cubic barium stannate
functional: r2SCAN
remark: doubtful: the pseudopotential, basis or grid may have caused an error
cell volume V: 70.95 Å³
number of formula units Z: 1
volume per atom: 14.19 Å³

MgSc2Ti [Cmmm]
functional: r2SCAN
cell volume V: 176.8 Å³
number of atoms in the cell: 8
volume per atom: 22.09 Å³

Ba3Mg2Cd3 [P63/mcm]
functional: r2SCAN
volume of the unit cell (16 atoms): 557.9 Å³
volume per atom: 34.87 Å³

CuSn3O4 [P4mm]
functional: LDA
cell volume: 123.5 Å³
number of atoms in the cell: 8
volume per atom: 15.44 Å³

Mg3SbAs [C2/m]
functional: LDA
unit-cell volume: 454.3 Å³
number of atoms in the cell: 20
volume per atom: 22.71 Å³

Mn4CoNi3 [Fmm2]
functional: MEAM (force field)
remark: not the ground state
conventional cell volume: 373.3 Å³
number of formula units Z: 4

Cu3Ag4 [I4/mmm]
functional: r2SCAN
cell volume: 207.6 Å³
number of atoms in the cell: 14
volume per atom: 14.83 Å³

chalcopyrite ZnGeAs2 [I-42d]
functional: revPBE+D3
cell volume (Z = 4): 354.2 Å³

alpha-GeTe [R3m]
functional: OFR2
unit cell volume (hexagonal axes, Z = 3): 158.3 Å³

Ba2H3NS6 [P-62m]
functional: MACE-MPA-0 (machine-learned potential)
cell volume V: 275.6 Å³
number of atoms in the cell: 12

double perovskite Ba2ZnUO6
functional: HSE06
cell volume V: 590.7 Å³
number of formula units Z: 4

KAg3Ge4Si3S12 [P-43n]
functional: r2SCAN+rVV10
cell volume V (46 atoms): 1019 Å³

AgBiO2 [P6_3/mmc]
functional: PBEsol
cell volume (Z = 2): 145.1 Å³
volume per atom: 18.14 Å³

(H3O)C2O2Cl2F·5H2O [P-1]
functional: r2SCAN+rVV10
volume of the conventional unit cell: 513.2 Å³
number of formula units Z: 2

2H-MoSSe [P6_3mc]
functional: PET-OMat-S+D3(BJ) (machine-learned potential)
conventional cell volume (Z = 2): 111.0 Å³

C15 LaPt2 [Fd-3m]
functional: PBEsol
remark: doubtful
volume of the unit cell: 464.2 Å³
number of formula units Z: 8

TaNb2V2 [Cmcm]
functional: PBEsol
cell volume V: 315.5 Å³
number of atoms in the cell: 20

Hg2Zn2O2(SeO4)2·H2O [Pbcm]
functional: r2SCAN
conventional cell volume: 950.8 Å³
number of formula units Z: 4

KBa2SrTi2Ta2O12 [R-3m]
functional: r2SCAN
unit cell volume (hexagonal axes): 772.2 Å³
number of atoms in the cell: 60

BaCaAu2P2 [P-3m1]
functional: HSE06
conventional cell volume (6 atoms): 138.7 Å³

TiNi5 [Cmmm]
functional: r2SCAN
unit-cell volume: 132.8 Å³
number of atoms in the cell: 12

wurtzite magnesium telluride
functional: revPBE
volume of the unit cell (4 atoms): 141.6 Å³
volume per atom: 35.40 Å³

Rh2Mo3O12 [Cmmm]
functional: r2SCAN+U
volume of the conventional unit cell (34 atoms): 385.6 Å³

CaLaCd2 [Fm-3m]
functional: r2SCAN
volume of the conventional unit cell (16 atoms): 465.6 Å³
volume per atom: 29.10 Å³

HfZrN [P2/m]
functional: PET-OMAD-S (machine-learned potential)
volume of the conventional unit cell (6 atoms): 92.96 Å³
volume per atom: 15.49 Å³

MgPt5Al4 [P4/mmm]
functional: PBEsol
cell volume V: 145.8 Å³
number of formula units Z: 1

lead metatantalate (PbTa2O6) [P4/mmm]
functional: PBEsol
unit-cell volume: 124.5 Å³
number of atoms in the cell: 9
volume per atom: 13.83 Å³

MgZrF6 [Fm-3m]
functional: PET-OMat-S (machine-learned potential)
unit cell volume (32 atoms): 524.7 Å³

Mg6S3SeTe2 [P3m1]
functional: PET-OMAD-S (machine-learned potential)
volume of the conventional unit cell: 316.7 Å³
number of atoms in the cell: 12

CTe2 [Pbcn]
functional: HSE06+D3
cell volume V: 463.1 Å³
number of atoms in the cell: 12

Ba2SiO2S2 [P21/m]
functional: PBEsol
unit-cell volume: 298.4 Å³
number of atoms in the cell: 14

MnCoPt2Pd2Ni10 [I4/mmm]
functional: PBEsol
unit cell volume: 375.1 Å³
number of formula units Z: 2
volume per atom: 11.72 Å³